Compound & Space group & System & Functional & Remark & Result \\
\hline
a-SiO2/largely crystalline HfO2 with a dipole layer of mixed oxide, 50% Rb plus 50% Sr, dosed at 10.9×10¹⁴ cations cm⁻² & - & - & r²SCAN & a learned potential made the glass; this method failed its lab check & Vth shift -2.360 V; additional thickness 4.044 Å; E_form per cation w.r.t. crystalline oxide -1.175 eV \\
Hf15SiO32 & P1 & - & r²SCAN & - & mn* at 23° to the bc-plane normal 4.8 m0; electron mass 17° off the c-axis 7.1 m0; electron effective mass me* (19° off the b-axis) 13 m0 \\
CaNi(CO3)2 & R-3, no. 148 & at 600 K & r2SCAN+U & - & median free path ℓ of the phonons that carry heat 11 nm; median group speed of heat-conducting phonon modes 3.6 km s⁻¹; median phonon lifetime (heat-carrying modes) 2.3 ps \\
LiBaAlSb2 & I-4m2, no. 119 & - & MACE-MPA-0 (machine-learned potential) & - & lowest optical phonon frequency at Γ (imaginary shown as negative) 58.29 1/cm \\
CaPb2SnTe4 & P2/m & - & SevenNet-l3i5 (machine-learned potential) & - & lowest optical phonon frequency at Γ (imaginary shown as negative) 21.82 1/cm \\
RbPuSnCl6 & P312 & - & r2SCAN+rVV10 & - & energy separation to the next valence band of the same spin 0.23 eV; magnitude of the VBM offset between spin channels 1.15 eV \\
Ag6Se2F & C2/m, no. 12 & - & r²SCAN & - & ε′(633 nm) 8.3; imaginary part of the dielectric function at 633 nm 10 \\
KGeON & Pca21, no. 29 & - & r²SCAN & signs depend on the cell's orientation & optical-phonon contribution to the Pockels tensor element r33 0.15 pm/V; optical-phonon contribution to the Pockels tensor element r13 0.34 pm/V; optical-phonon contribution to the Pockels tensor element r51 0.16 pm/V; optical-phonon contribution to the Pockels tensor element r23 0.16 pm/V; optical-phonon contribution to the Pockels tensor element r42 0.18 pm/V \\
CoPSe & Pbca & - & r2SCAN's bands fitted to HSE06's (with spin-orbit coupling) & - & energy gap Eg of the band structure used, at the HSE06+SOC level 1.44 eV \\
K2Pb2Te2S & C2/m, no. 12 & - & r2SCAN+rVV10 & - & computed band-gap energy 0.9 eV \\
Hf5ZrO3 & R3, no. 146 & - & MACE-MPA-0 (machine-learned potential) & - & lowest optical phonon frequency at Γ (imaginary shown as negative) 68.22 1/cm \\
BaGaAlS4 & P4/nbm, no. 125 & CB electrons & r2SCAN with spin–orbit coupling & - & largest ratio of power factor to scattering time at 600 K with a thermopower of at least 100 μV/K in magnitude 7.8 ×10¹⁰ W/(m K² s); largest ratio of power factor to scattering time at 900 K with a thermopower of at least 100 μV/K in magnitude 17 ×10¹⁰ W/(m K² s) \\